compound; symmetry; method; result; lab value
GaCaGe; #194; HSE06+SOC; "undoped conductivity over relaxation time (600 K) 110 ×10¹⁸ per Ω m s; undoped conductivity over relaxation time (900 K) 110 ×10¹⁸ per Ω m s"; -
ruthenium; #194; DFT-r2SCAN; resistivity at 300 K 15 μΩ cm; Ru (hexagonal, P63/mmc): resistivity 7.6 μΩ cm (298 K)